Ba2LaNi3O7 in Pmmm
functional: DFT-PBE
unit cell volume: 179.1 Å³
number of atoms in the cell: 13

monoclinic Ti4Mo2C3Sb3 in C2/c, monoclinic
functional: DFT (r2SCAN)
cell volume V: 713.3 Å³
number of atoms in the cell: 48

cubic Ru3Si in Fm-3m, cubic
functional: DFT (r2SCAN)
unit cell volume (Z = 4): 216.7 Å³
volume per atom: 13.54 Å³

triclinic ZrWMoO7 in P-1, triclinic
functional: r²SCAN+rVV10
volume of the unit cell: 478.0 Å³
number of formula units Z: 4
volume per atom: 11.95 Å³